Simulation summary

Task: estimate the r2SCAN result for trigonal SrPt6B4 (P-3m1).
Answer: 5d orbital population per Pt atom (occupied states) 8.9, Pt 5d-band center vs. EF (occupied states) -3.52 eV, 2p orbital population per B atom (occupied states) 2.6 and B 2p-band center vs. EF (occupied states) -4.81 eV

Task: estimate the HSE06 result for BaCuAsS3 (Pbam).
Answer: calculated band gap 2.26 eV

Task: estimate the r2SCAN+rVV10 result for orthorhombic BaPdThTe3 (Cmcm).
Answer: magnitude of e²qQ/h at the Th site 633 MHz and frequency of the uppermost Th NQR line 168 MHz

Task: estimate the r2SCAN result for tetragonal Zr3SiO8 (I-42m).
Answer: Zr-projected mean phonon frequency 226 1/cm, Si-projected mean phonon frequency 545 1/cm and O-projected mean phonon frequency 481 1/cm

Task: estimate the r2SCAN+rVV10 result for rhombohedral YOF(0001) with a tetragonal MoSi2(001) overlayer.
Answer: shortest film–substrate distance 1.92 Å and interfacial dipole 1.65 eV

Q: What does HSE06 give for a F vacancy (VF) in monoclinic Hg2(AsO4)F (C2/c)?
A: The ε(+/0) − Ev is 2.18 eV and the Ec − ε(+/0) is 0.03 eV.

Q: What does r2SCAN give for rhombohedral La2ZnRuO6 (R-3)?
A: The energy above the hull (EAH) is 11 meV/atom, the cohesive energy is 5.84 eV/atom and the theoretical density is 7.24 g/cc.

Q: What does r2SCAN give for monoclinic Ba3Pb(SO4)4 (Pm)?
A: The 44 component of the elastic stiffness tensor in Voigt notation is 20.8 GPa, the 55 component of the elastic stiffness tensor in Voigt notation is 27.6 GPa, the 66 component of the elastic stiffness tensor in Voigt notation is 10.3 GPa, the 15 component of the elastic stiffness tensor in Voigt notation is 2.3 GPa, the 25 component of the elastic stiffness tensor in Voigt notation is 3.3 GPa and the 35 component of the elastic stiffness tensor in Voigt notation is -0.4 GPa.

Q: What does r2SCAN give for the (100) facet of tetragonal MgZr2Sn (I4/mmm) (8.6 Å thick film)?
A: The nearest-neighbor distance averaged over all atoms is 3.046 Å, the film thickness t from the outermost nuclear positions is 6.705 Å and the closest atom–atom distance is 3.034 Å.

Q: What does r2SCAN give for tetragonal BaMgRuGa2 (P4/mmm)?
A: The mean atoms-in-molecules (AIM) basin volume for Ba is 28.7 Å3, the mean atoms-in-molecules (AIM) basin volume for Mg is 9.7 Å3, the mean atoms-in-molecules (AIM) basin volume for Ru is 33.0 Å3 and the mean atoms-in-molecules (AIM) basin volume for Ga is 23.8 Å3.

Q: What does HSE06 give for Pb6SSe5 (C2/m)?
A: The a-axis lattice constant is 7.518 Å, the b lattice parameter is 13.03 Å, the unit-cell parameter c is 7.519 Å, the theoretical density is 7.992 g/cc, the nearest-neighbor distance averaged over all atoms is 3.037 Å and the conventional unit-cell parameter β is 109.5 deg.

Q: What does r2SCAN give for hexagonal TiAs (P63/mmc) (under uniaxial strain of +4.5% in the [11-20] direction)?
A: The DOS near EF (about ±0.2 eV) is 0.492 states/eV per atom, the energy relative to the unstrained structure is 16.28 meV/atom and the uniaxial normal stress (compression negative) is 6.636 GPa.

Q: What does HSE06 give for tetragonal HfTaN (P4/nmm)?
A: The calculated SOC-corrected band gap is 0.00 eV.

Q: What does HSE06 give for a complex of a substitutional Ge impurity at the Y site and a substitutional N impurity at the O site (GeY–NO) in cubic Y2O3 (Ia-3)?
A: The metastable ε(-/2-) − Ev is 3.64 eV and the metastable Ec − ε(-/2-) is 2.02 eV.

Task: estimate the r2SCAN result for rhombohedral WRu3Si4 (R3).
Answer: softest optical mode frequency at q = 0 (negative if unstable) 139.8 1/cm

Q: What does PBEsol+DMFT give for CoSr2I6 (C2/m)?
A: The maximum long-time d-shell magnetic moment in the paramagnetic phase is 2.965 μB and the max. instantaneous d moment is 2.974 μB.

Task: estimate the r2SCAN with HSE06 band edges result for Ir on GaP(110) (remark: this method failed a lab check: a barrier's change between two contacts on one III–V crystal; this method failed a lab check: a barrier's change between two nitrides or other such compounds on Si or Ge).
Answer: n-SBH 1.24 eV and p-SBH 0.997 eV

Q: What does r2SCAN+rVV10 give for monoclinic C8H6Cl4CuN4 (P21/c)?
A: The pressure coefficient of the band gap dE_g/dP is -20.1 meV/GPa, the calculated bandgap volume deformation potential αV is 0.32 eV, the calculated logarithmic volume derivative of the minimum direct bandgap is 0.31 eV, the d ln μ/d ln V of the magnetic moment μ is 0.07 and the inverse volume compressibility is 16.1 GPa.

Q: What does r2SCAN give for a neutral Sr vacancy (VSr) in rosiaite-type SrSb2O6 (Sr-rich chemical potentials)?
A: The defect formation energy without geometry optimisation is 13.37 eV and the change in net magnetic moment is 2 μB.

Q: What does r2SCAN+rVV10 give for the (0001) facet of rhombohedral Na2Hf6N7 (R-3m)?
A: The work function is 3.70 eV.

Q: What does r2SCAN+rVV10 give for triclinic C22H22CoN4O6 (P-1)?
A: The modulus of elasticity in shear is 6.1 GPa, the Young's modulus is 16.3 GPa, the Poisson ratio is 0.33, the theoretical density is 1.53 g/cc, the inverse volume compressibility is 12.6 GPa and the A^U is 6.2.

Q: What does r2SCAN give for orthorhombic Pt2NiGe (Fmmm)?
A: The principal EFG component Vzz at the Ni site is -4.59 ×10²¹ V/m², the nickel electric field gradient (EFG) asymmetry parameter is 0.58, the magnitude of e²qQ/h at the Ni site is 18.0 MHz, the frequency of the uppermost Ni NQR line is 9.47 MHz, the principal EFG component Vzz at the Ge site is -4.31 ×10²¹ V/m² and the germanium electric field gradient (EFG) asymmetry parameter is 0.94.

Task: estimate the r2SCAN+U result for Zn2Mn3O8 (Pmn21).
Answer: Js 0.80 T

Task: estimate the r2SCAN result for a neutral N vacancy (VN) in orthorhombic ordered In0.5Ga0.5N (Pmc21) (2b site (0.5, 0.36, 0.14), under N-rich conditions).
Answer: defect formation energy without geometry optimisation 1.85 eV